Simulation summary

- SrGeO₃(101̄) on a Sb₂Te₃(0001) substrate: r2SCAN+rVV10 with HSE06 band edges valence band offset E_v(SrGeO₃) − E_v(Sb₂Te₃) -3.33 eV, conduction band offset E_c(SrGeO₃) − E_c(Sb₂Te₃) 1.73 eV
- ferroelectric orthorhombic HfO₂(110) on a LiB₃O₅(100) substrate: r2SCAN+rVV10 with HSE06 band edges valence band offset E_v(HfO₂) − E_v(LiB₃O₅) 0.45 eV, conduction band offset E_c(HfO₂) − E_c(LiB₃O₅) -1.92 eV
- P-3m1 CaI2(0001) on P63/mmc Na3As(0001): r2SCAN+rVV10 with HSE06 band edges valence band offset E_v(CaI₂) − E_v(Na₃As) -3.52 eV, conduction band offset E_c(CaI₂) − E_c(Na₃As) 0.0442 eV
- Fm-3m Li2Te(111) on R-3m B6O(0001): r2SCAN+rVV10 with HSE06 band edges valence band offset E_v(Li₂Te) − E_v(B₆O) 0.580 eV, conduction band offset E_c(Li₂Te) − E_c(B₆O) 0.696 eV
- Fd-3m Ca2Ta2O7(110) on Fd-3m La2Zr2O7(110): r2SCAN+rVV10 with HSE06 band edges valence band offset E_v(Ca₂Ta₂O₇) − E_v(La₂Zr₂O₇) 1.51 eV, conduction band offset E_c(Ca₂Ta₂O₇) − E_c(La₂Zr₂O₇) -0.328 eV
- La₂SiO₅(101̄) on a Nd₂O₂Se(011̄1) substrate: r2SCAN+rVV10 with HSE06 band edges (remark: 4f levels left out) valence band offset E_v(La₂SiO₅) − E_v(Nd₂O₂Se) -1.93 eV, conduction band offset E_c(La₂SiO₅) − E_c(Nd₂O₂Se) 1.33 eV
- cubic CdS(110) on a Mg₃NF₃(100) substrate, coincidence cell 2: r2SCAN+rVV10 with HSE06 band edges valence band offset E_v(CdS) − E_v(Mg₃NF₃) 0.557 eV, conduction band offset E_c(CdS) − E_c(Mg₃NF₃) -2.82 eV
- SnTe(110) on a SnO₂(110) substrate, coincidence cell 2: r2SCAN+rVV10 with HSE06 band edges valence band offset E_v(SnTe) − E_v(SnO₂) 3.46 eV, conduction band offset E_c(SnTe) − E_c(SnO₂) 0.859 eV
- ZnSnP₂(110) on a Ga₂AsP(112) [zincblende (110)] substrate, coincidence cell 3: HSE06 hybrid DFT (remark: not checked against measurements) valence band offset E_v(ZnSnP₂) − E_v(Ga₂AsP) -0.13 eV, conduction band offset E_c(ZnSnP₂) − E_c(Ga₂AsP) -0.17 eV
- BaCu₄S₃(010) on a RbLuO₂(101̄4) substrate: r2SCAN+rVV10 with HSE06 band edges valence band offset E_v(BaCu₄S₃) − E_v(RbLuO₂) 1.74 eV, conduction band offset E_c(BaCu₄S₃) − E_c(RbLuO₂) -2.56 eV
- RuS₂(100) on a SrTiO₃(110) substrate, coincidence cell 2: r2SCAN+rVV10 with HSE06 band edges valence band offset E_v(RuS₂) − E_v(SrTiO₃) 1.95 eV, conduction band offset E_c(RuS₂) − E_c(SrTiO₃) 0.359 eV
- cubic HfO₂(111) on a K₃P(0001) substrate: r2SCAN+rVV10 with HSE06 band edges valence band offset E_v(HfO₂) − E_v(K₃P) -4.66 eV, conduction band offset E_c(HfO₂) − E_c(K₃P) -0.105 eV
- Gd₂O₃(110) on a Cs₂GeF₆(110) substrate: r2SCAN+rVV10 with HSE06 band edges (remark: 4f levels left out) valence band offset E_v(Gd₂O₃) − E_v(Cs₂GeF₆) 4.59 eV, conduction band offset E_c(Gd₂O₃) − E_c(Cs₂GeF₆) 1.19 eV
- Pmc21 AlGaN2(100) [wurtzite (11-20)] on P42/nmc ZrO2(100): r2SCAN+rVV10 with HSE06 band edges valence band offset E_v(AlGaN₂) − E_v(ZrO₂) 1.90 eV, conduction band offset E_c(AlGaN₂) − E_c(ZrO₂) 0.601 eV
- monoclinic HfO₂(111̄) on a HgCdO₂(100) substrate: r2SCAN+rVV10 with HSE06 band edges valence band offset E_v(HfO₂) − E_v(HgCdO₂) -0.38 eV, conduction band offset E_c(HfO₂) − E_c(HgCdO₂) 3.43 eV
- I-42d AgInSe2(110) on P-4m2 InGaAs2(112) [zincblende (110)], fit 2: HSE06 hybrid DFT (remark: not checked against measurements) valence band offset E_v(AgInSe₂) − E_v(InGaAs₂) -0.58 eV, conduction band offset E_c(AgInSe₂) − E_c(InGaAs₂) -0.28 eV
- Ba₄Sb₂O(001) on a Ba₂OTe(001) substrate: r2SCAN+rVV10 with HSE06 band edges valence band offset E_v(Ba₄Sb₂O) − E_v(Ba₂OTe) 1.07 eV, conduction band offset E_c(Ba₄Sb₂O) − E_c(Ba₂OTe) -0.391 eV
- InGaP₂(001) [zincblende (100)] on a ZnSe(100) substrate, coincidence cell 2: r2SCAN+rVV10 with HSE06 band edges (remark: not checked against measurements) valence band offset E_v(InGaP₂) − E_v(ZnSe) 0.14 eV, conduction band offset E_c(InGaP₂) − E_c(ZnSe) -0.42 eV
- P42/mnm GeO2(100) on I-42d CuBS2(101): r2SCAN+rVV10 with HSE06 band edges valence band offset E_v(GeO₂) − E_v(CuBS₂) -3.34 eV, conduction band offset E_c(GeO₂) − E_c(CuBS₂) -2.33 eV
- Ag₂BaSnS₄(001) on a Sc₂O₃(100) substrate: r2SCAN+rVV10 with HSE06 band edges valence band offset E_v(Ag₂BaSnS₄) − E_v(Sc₂O₃) 2.36 eV, conduction band offset E_c(Ag₂BaSnS₄) − E_c(Sc₂O₃) -2.00 eV
- TlF(100) on a rhombohedral Al₂O₃(112̄3) substrate: r2SCAN+rVV10 with HSE06 band edges valence band offset E_v(TlF) − E_v(Al₂O₃) 0.582 eV, conduction band offset E_c(TlF) − E_c(Al₂O₃) -4.12 eV
- Cmc21 Si2N2O(100) on R-3 CaSnO3(0001): r2SCAN+rVV10 with HSE06 band edges valence band offset E_v(Si₂N₂O) − E_v(CaSnO₃) -2.72 eV, conduction band offset E_c(Si₂N₂O) − E_c(CaSnO₃) -0.873 eV
- Y₆WO₁₂(101̄1) on a CuGaS₂(110) substrate: r2SCAN+rVV10 with HSE06 band edges valence band offset E_v(Y₆WO₁₂) − E_v(CuGaS₂) -2.04 eV, conduction band offset E_c(Y₆WO₁₂) − E_c(CuGaS₂) 0.191 eV
- GeSe(100) on a MgTa₂O₆(100) substrate: r2SCAN+rVV10 with HSE06 band edges valence band offset E_v(GeSe) − E_v(MgTa₂O₆) 3.92 eV, conduction band offset E_c(GeSe) − E_c(MgTa₂O₆) 0.808 eV
- InGaAs₂(100) [zincblende (110)] on a LaOBr(001) substrate, coincidence cell 2: r2SCAN+rVV10 with HSE06 band edges valence band offset E_v(InGaAs₂) − E_v(LaOBr) 2.92 eV, conduction band offset E_c(InGaAs₂) − E_c(LaOBr) -1.55 eV
- cubic ZnS(110) on a BeSe(110) substrate: r2SCAN+rVV10 valence band offset E_v(ZnS) − E_v(BeSe) -0.40 eV
- AlInAs₂(100) [zincblende (110)] on a MgF₂(110) substrate: r2SCAN+rVV10 with HSE06 band edges valence band offset E_v(AlInAs₂) − E_v(MgF₂) 6.23 eV, conduction band offset E_c(AlInAs₂) − E_c(MgF₂) -2.01 eV
- P-4m2 CdZnTe2(112) [zincblende (110)] on R-3m RbTbS2(10-14): r2SCAN+rVV10 with HSE06 band edges (remark: 4f levels left out) valence band offset E_v(CdZnTe₂) − E_v(RbTbS₂) 1.00 eV, conduction band offset E_c(CdZnTe₂) − E_c(RbTbS₂) -0.593 eV
- P-3m1 PtS2(0001) on P42/nmc HfO2(101): r2SCAN+rVV10 with HSE06 band edges valence band offset E_v(PtS₂) − E_v(HfO₂) 1.77 eV, conduction band offset E_c(PtS₂) − E_c(HfO₂) -3.33 eV
- ZnSe(110) on an AgGaSe₂(101) substrate: r2SCAN+rVV10 with HSE06 band edges valence band offset E_v(ZnSe) − E_v(AgGaSe₂) -0.318 eV, conduction band offset E_c(ZnSe) − E_c(AgGaSe₂) 0.635 eV
- RbI(110) on a tetragonal PbTiO₃(210) substrate: r2SCAN+rVV10 with HSE06 band edges valence band offset E_v(RbI) − E_v(PbTiO₃) -0.10 eV, conduction band offset E_c(RbI) − E_c(PbTiO₃) 1.64 eV
- Sb₂Te₂Se(0001) on a monoclinic BiVO₄(010) substrate: r2SCAN+rVV10 with HSE06 band edges valence band offset E_v(Sb₂Te₂Se) − E_v(BiVO₄) 2.75 eV, conduction band offset E_c(Sb₂Te₂Se) − E_c(BiVO₄) -0.185 eV